First-principles data

## ZrTiC₂ [R3̄m, No. 166], (112̄0) surface, slab thickness = 6.4 Å
DFT (PBEsol) results
average DOS within approximately ±0.2 eV of the Fermi level: 0.229 states/eV per atom